PBEsol+DMFT at 600 K with a fixed double counting gives Nb2CoB2 (P4/mbm) a magnetic-ion character at the poorer band edge in DMFT, set to 0 if gapless or if a wide band determines the gap of 0.00 %.
PBEsol+DMFT at 600 K with no U on the anions gives Dy3CoO6 (Cmc21) (double counting: following, bands: pbesol, kelvin: 600) (remark: 4f levels left out) a magnetic-ion character at the poorer band edge in DMFT, set to 0 if gapless or if a wide band determines the gap of 71 %.
r²SCAN+DMFT at 600 K with a fixed double counting gives tetragonal MnFeGa2 (P4/mmm) a magnetic-ion character at the poorer band edge in DMFT, set to 0 if gapless or if a wide band determines the gap of 0.00 %.
PBEsol+DMFT at 600 K with a fixed double counting predicts that rhombohedral Zr8CrCo15 (R-3m) (double counting: fixed, bands: pbesol, kelvin: 600) has a magnetic-ion character at the poorer band edge in DMFT, set to 0 if gapless or if a wide band determines the gap of 0.00 %.
PBEsol+DMFT at 600 K with a fixed double counting gives cubic CrSi (P213) (double counting: fixed, bands: pbesol, kelvin: 600) a magnetic-ion character at the poorer band edge in DMFT, set to 0 if gapless or if a wide band determines the gap of 0.00 %.
PBEsol+DMFT at 600 K with a fixed double counting gives tetragonal CaCoN (P42/mmc) (double counting: fixed, bands: pbesol, kelvin: 600) a magnetic-ion character at the poorer band edge in DMFT, set to 0 if gapless or if a wide band determines the gap of 0.00 %.
PBEsol+DMFT at 600 K with a fixed double counting predicts that cubic Ti3MnO (Pm-3m) has a magnetic-ion character at the poorer band edge in DMFT, set to 0 if gapless or if a wide band determines the gap of 0.00 %.
PBEsol+DMFT at 600 K gives tetragonal Cr2Nb8O7 (I4/mmm) (double counting: following, bands: pbesol, kelvin: 600) a magnetic-ion character at the poorer band edge in DMFT, set to 0 if gapless or if a wide band determines the gap of 0.00 %.
PBEsol+DMFT at 600 K with a fixed double counting gives Cr2GeC MAX phase (P63/mmc) (double counting: fixed, bands: pbesol, kelvin: 600) a magnetic-ion character at the poorer band edge in DMFT, set to 0 if gapless or if a wide band determines the gap of 0.00 %.
r²SCAN+DMFT at 600 K gives Ba2Ru3O10 (C2/m) (double counting: following, bands: r2scan, kelvin: 600) a magnetic-ion character at the poorer band edge in DMFT, set to 0 if gapless or if a wide band determines the gap of 0.00 %.
PBEsol+DMFT at 600 K with J = 0.95 eV and a fixed double counting predicts that Fe8Si (R-3) (j: 0.95, double counting: fixed, bands: pbesol, kelvin: 600) has a magnetic-ion character at the poorer band edge in DMFT, set to 0 if gapless or if a wide band determines the gap of 0.00 %.
r²SCAN+DMFT at 300 K with a fixed double counting gives tetragonal Y2Fe3CoSi4 (P4/nmm) (double counting: fixed, bands: r2scan, kelvin: 300) a magnetic-ion character at the poorer band edge in DMFT, set to 0 if gapless or if a wide band determines the gap of 0.00 %.
PBEsol+DMFT at 600 K with a fixed double counting predicts that Re2MnB (Cmcm) (double counting: fixed, kelvin: 600) has a magnetic-ion character at the poorer band edge in DMFT, set to 0 if gapless or if a wide band determines the gap of 0.00 %.
PBEsol+DMFT at 600 K with a fixed double counting gives full-Heusler ScCo2Si (double counting: fixed, bands: pbesol, kelvin: 600) a magnetic-ion character at the poorer band edge in DMFT, set to 0 if gapless or if a wide band determines the gap of 0.00 %.
PBEsol+DMFT at 600 K with J = 0.4 eV and a fixed double counting predicts that tetragonal NbFe4Al8 (I4/mmm) (j: 0.4, double counting: fixed, bands: pbesol, kelvin: 600) has a magnetic-ion character at the poorer band edge in DMFT, set to 0 if gapless or if a wide band determines the gap of 0.00 %.
PBEsol+DMFT at 600 K with J = 0.73 eV and a fixed double counting gives Cr3Ga (Pm-3n) (j: 0.73, double counting: fixed, bands: pbesol, kelvin: 600) a magnetic-ion character at the poorer band edge in DMFT, set to 0 if gapless or if a wide band determines the gap of 0.00 %.
PBEsol+DMFT at 600 K with a fixed double counting gives cubic V3Ga2N (P4132) (double counting: fixed, bands: pbesol, kelvin: 600) a magnetic-ion character at the poorer band edge in DMFT, set to 0 if gapless or if a wide band determines the gap of 0.00 %.
PBEsol+DMFT at 600 K with no U on the anions gives Bi2NiO6 (P42/mnm) (double counting: following, bands: pbesol, kelvin: 600) a magnetic-ion character at the poorer band edge in DMFT, set to 0 if gapless or if a wide band determines the gap of 0.00 %.
PBEsol+DMFT at 600 K predicts that cubic Sr7Tc8O24 (Pm-3m) (double counting: following, bands: pbesol, kelvin: 600) has a magnetic-ion character at the poorer band edge in DMFT, set to 0 if gapless or if a wide band determines the gap of 0.00 %.
PBEsol+DMFT at 600 K with a fixed double counting predicts that tetragonal Nb2FeB2 (P4/mbm) has a magnetic-ion character at the poorer band edge in DMFT, set to 0 if gapless or if a wide band determines the gap of 0.00 %.
PBEsol+DMFT at 600 K predicts that orthorhombic ZrMoO4 (Cmmm) has a magnetic-ion character at the poorer band edge in DMFT, set to 0 if gapless or if a wide band determines the gap of 0.00 %.
PBEsol+DMFT at 600 K predicts that melilite-type Ca2CoSi2O7 has a magnetic-ion character at the poorer band edge in DMFT, set to 0 if gapless or if a wide band determines the gap of 4 %.
r²SCAN+DMFT at 600 K with a fixed double counting predicts that trigonal Fe3Co4Ge2 (P-3m1) has a magnetic-ion character at the poorer band edge in DMFT, set to 0 if gapless or if a wide band determines the gap of 0.00 % and a DMFT average long-lived local moment per Fe atom of 2.34 μB.
r²SCAN+DMFT at 600 K gives trigonal TiTaN (P3m1) a magnetic-ion character at the poorer band edge in DMFT, set to 0 if gapless or if a wide band determines the gap of 0.00 %.